Task: estimate the rigid-ion Morse (force field) result for rutile-type ZrO2 [P42/mnm].
Answer: energy difference ΔE with respect to the P3121 phase -867.0 meV per atom